Computed values

Q: What does r2SCAN give for Hf3NaN4 (P6_3/mmc)?
A: The volume of the unit cell (16 atoms) is 197.3 Å³.

Task: estimate the HSE03 result for Mg2Ca2AsS2Cl (Imm2).
Answer: volume of the unit cell 350.4 Å³, number of formula units Z 2 and volume per atom 21.90 Å³

Task: estimate the revTPSS result for Ti3W4Ta (Cmmm).
Answer: volume of the unit cell 255.2 Å³ and number of formula units Z 2

Task: estimate the r²SCAN+rVV10 result for SnHg2Cu2Se5 (C2).
Answer: volume of the unit cell (Z = 2) 503.6 Å³ and volume per atom 25.18 Å³